Computed values

At the r2SCAN meta-GGA level, cubic CuAt (space group F-43m, cubic) shows a cell volume V of 243.2 Å³ and a number of formula units Z of 4.
At the HSE12+SOC level, tetragonal intermetallic WPt$_4$Al$_3$ (space group P4/mmm, tetragonal) shows a cell volume of 115.1 Å³ and a number of formula units Z of 1.
According to r2SCAN meta-GGA, VW8 (space group I4/mmm) has a cell volume V (18 atoms) of 281.2 Å³ and a volume per atom of 15.62 Å³.
At the r2SCAN meta-GGA level, half-Heusler HfPdSn shows a volume of the unit cell of 252.8 Å³ and a number of atoms in the cell of 12.
At the r2SCAN meta-GGA level, rhombohedral thallium cadmium ruthenium oxide Tl$_2$CdRuO$_6$ (space group R3, rhombohedral) shows a volume of the conventional unit cell (hexagonal axes, 30 atoms) of 393.3 Å³.
According to r²SCAN+rVV10, AcTaO4 (space group Cmc21) has a cell volume V (24 atoms) of 337.4 Å³ and a volume per atom of 14.06 Å³.
According to PET-MAD-S 1.6 (machine-learned potential), cubic BaPbO3 (space group Pm-3m) has a cell volume V of 79.32 Å³ and a number of formula units Z of 1.
At the HSE06 hybrid DFT level, tetragonal intermetallic Mg$_2$Y$_3$Lu (space group P4/mmm, tetragonal) shows a unit cell volume of 176.5 Å³ and a number of formula units Z of 1.
At the DFT (PBEsol) level, rhombohedral yttrium silicide Y$_2$Si (space group R-3m, rhombohedral) shows a cell volume (hexagonal axes) of 257.4 Å³ and a number of formula units Z of 3.
According to PET-OMat-S (machine-learned potential), orthorhombic InAlB$_2$Sb$_4$ (space group Pmm2, orthorhombic) has a conventional cell volume (8 atoms) of 202.2 Å³ and a volume per atom of 25.27 Å³.
At the DFT (PBEsol) level, LiAuO2 (space group C2/c) shows a unit cell volume (Z = 4) of 205.7 Å³.
At the DFT-LDA level, tetragonal potassium magnesium antimonide KMgSb (space group P4/nmm, tetragonal) shows a unit cell volume of 179.5 Å³ and a number of atoms in the cell of 6.
According to DFT (PBEsol), orthorhombic intermetallic Ti$_2$Co$_2$Al (space group Immm, orthorhombic) has a volume of the unit cell of 134.0 Å³ and a number of atoms in the cell of 10.
According to AM05, HfIrPdIn (space group F-43m) has a volume of the unit cell (Z = 4) of 270.1 Å³.
According to DFT (PBEsol), orthorhombic strontium bismuth tantalum oxide Sr$_2$BiTaO$_6$ (space group Amm2, orthorhombic) has a volume of the conventional unit cell of 461.1 Å³ and a number of formula units Z of 2.
At the rSCAN level, body-centered cubic barium shows a cell volume (2 atoms) of 132.9 Å³.
According to r²SCAN+rVV10, Cu2MnTe2 (space group P2/c) has a conventional cell volume (10 atoms) of 209.9 Å³.
According to r²SCAN+rVV10, LiCaN (space group Pnma) has a volume of the unit cell of 168.4 Å³, a number of formula units Z of 4 and a volume per atom of 14.03 Å³.
At the r²SCAN+D3(BJ) level, CAsF5N2OSe2 (space group P21/c) shows a volume of the conventional unit cell (Z = 4) of 711.0 Å³ and a volume per atom of 14.81 Å³.
At the DFT-LDA level, hexagonal WSeO$_6$ (space group P6/mmm, hexagonal) shows a conventional cell volume (Z = 3) of 325.8 Å³.
According to DFT (PBEsol), trigonal InGaPSb (space group P3m1, trigonal) has a unit cell volume of 107.6 Å³ and a number of formula units Z of 1.
According to r2SCAN meta-GGA, tetragonal Na$_2$Zn$_2$SbAs (space group P-4m2, tetragonal) has a unit-cell volume of 135.5 Å³ and a number of formula units Z of 1.
At the r²SCAN+D3(BJ) level, CaRh2GaGe (space group I4mm) shows a unit cell volume (Z = 2) of 176.7 Å³.
At the DFT (PBE) level, trigonal manganese niobium phosphide MnNbP$_2$ (space group P-3m1, trigonal) shows a unit cell volume (Z = 1) of 57.93 Å³.